DFT results

hexagonal Mn3Fe3GaBi (P-6m2, no. 187) by DFT (PBE) => conventional cell volume 108.3 Å³, number of formula units Z 1
orthorhombic TiTaCoRuAl4 (Pmm2, no. 25) by r2SCAN meta-GGA => cell volume 120.7 Å³, number of atoms in the cell 8, volume per atom 15.09 Å³